Calculated properties

With r2SCAN+rVV10, we obtain for trigonal F6 Mg1 Sn2 (space group No. 156) a unit cell volume of 131.9 Å³ and a number of atoms in the cell of 9. With r2SCAN+rVV10, we obtain for tetragonal Nb4 Sn1 Te1 (space group No. 99) a unit cell volume of 120.9 Å³, a number of atoms in the cell of 6 and a volume per atom of 20.15 Å³. With MS2, we obtain for tetragonal Ag2 Al1 Ga1 S4 (space group No. 82) a unit cell volume of 343.8 Å³, a number of formula units Z of 2 and a volume per atom of 21.49 Å³. With r2SCAN+rVV10, we obtain for orthorhombic Au1 Bi4 Ni1 Sn2 (space group No. 41) a unit cell volume of 830.1 Å³ and a number of atoms in the cell of 32. With r2SCANh, we obtain for trigonal Al38 N39 V1 (space group No. 157) a unit cell volume (Z = 1) of 812.0 Å³. Calculations on Li2Ba8Mn2WTe3O24 (space group R3m) with r2SCAN+U yield a unit cell volume (hexagonal axes, Z = 3) of 1685 Å³ and a volume per atom of 14.04 Å³. Calculations on trigonal Cu3 K1 S2 (space group No. 164) with r²SCAN yield a unit cell volume (6 atoms) of 139.7 Å³ and a volume per atom of 23.29 Å³. With PET-OMATPES (a learned potential that was trained on r2SCAN), at its own relaxed structure and not DFT's, we obtain for B2 ruthenium monoaluminide (space group No. 221) a unit cell volume (Z = 1) of 26.56 Å³. With r²SCAN, we obtain for Pt5Al6 (space group Immm) a unit cell volume (Z = 2) of 331.8 Å³. With r²SCAN, we obtain for orthorhombic Mg1 O6 Pt3 (space group No. 65) a unit cell volume of 224.0 Å³ and a number of atoms in the cell of 20. Calculations on monoclinic Bi4 Sb2 Se9 (space group No. 8) with rev-vdW-DF2 yield a unit cell volume (Z = 2) of 851.4 Å³. With r2SCAN+U, we obtain for monoclinic Mn1 Na1 O6 Pd2 (space group No. 12) a unit cell volume (Z = 2) of 266.6 Å³ and a volume per atom of 13.33 Å³. Calculations on AgAl3 (space group I4/mmm) with EAM (force field) yield a unit cell volume (8 atoms) of 133.7 Å³ and a volume per atom of 16.72 Å³. With PBE+D3(BJ), we obtain for tetragonal As2 Ga1 In2 Sb1 (space group No. 119) a unit cell volume (12 atoms) of 343.4 Å³. Calculations on hexagonal Ge2 Mg4 Pd1 Pt1 (space group No. 187) with r²SCAN yield a unit cell volume (8 atoms) of 141.6 Å³. Calculations on hexagonal Rh6 Si4 Zr1 (space group No. 187) with r²SCAN yield a unit cell volume of 154.7 Å³ and a number of atoms in the cell of 11. With MACE-MPA-0 (machine-learned potential), we obtain for orthorhombic Ge1 O4 Si1 (space group No. 47) a unit cell volume of 106.5 Å³ and a number of formula units Z of 2. With MEAM (force field), we obtain for rhombohedral Co6 Fe1 (space group No. 166) a unit cell volume (hexagonal axes) of 235.1 Å³ and a number of formula units Z of 3. Calculations on tetragonal Pb1 Si1 Sn2 (space group No. 115) with PET-MAD-S 1.6 (machine-learned potential) yield a unit cell volume (4 atoms) of 130.2 Å³. With MACE-MPA-0 (machine-learned potential), we obtain for cubic Hg3 Pb1 Te4 (space group No. 215) a unit cell volume (8 atoms) of 321.3 Å³. Calculations on PdSe2 (space group Pa-3) with HSE06 yield a unit cell volume of 239.3 Å³ and a number of formula units Z of 4. With r²SCAN, we obtain for orthorhombic C1 Hf3 P1 (space group No. 63) a unit cell volume of 317.3 Å³ and a number of atoms in the cell of 20. Calculations on pyrite-type GeN<sub>2</sub> with LDA yield a unit cell volume (12 atoms) of 99.31 Å³. With r2SCAN+U, we obtain for cubic Ba2 O6 U1 Zn1 (space group No. 225) a unit cell volume (40 atoms) of 592.8 Å³. Calculations on tetragonal Ba4 Bi3 K1 O1 (space group No. 140) with HSE06 yield a unit cell volume (36 atoms) of 1381 Å³. Calculations on trigonal Al1 Ga2 N3 (space group No. 156) with r2SCAN+D4 yield a unit cell volume (6 atoms) of 65.97 Å³ and a volume per atom of 10.99 Å³. With HSE06, we obtain for monoclinic Al2 In1 N2 P1 (space group No. 8) a unit cell volume of 181.9 Å³, a number of formula units Z of 2 and a volume per atom of 15.16 Å³. With r2SCAN+U+rVV10, we obtain for orthorhombic iron(III) oxyfluoride (FeOF) (space group No. 31) a unit cell volume (Z = 2) of 65.70 Å³ and a volume per atom of 10.95 Å³. With r2SCAN+rVV10, we obtain for hexagonal La7 Lu1 (space group No. 187) a unit cell volume (Z = 1) of 284.3 Å³ and a volume per atom of 35.54 Å³. Calculations on KBaBi (space group P63/mmc) with PBEsol yield a unit cell volume (Z = 2) of 235.6 Å³. With r²SCAN, we obtain for cubic Ag1 La4 Rh1 (space group No. 216) a unit cell volume of 2835 Å³ and a number of atoms in the cell of 96. Calculations on orthorhombic Hf1 P2 Ti2 Zr1 (space group No. 26) with r²SCAN yield a unit cell volume of 195.4 Å³ and a number of formula units Z of 2.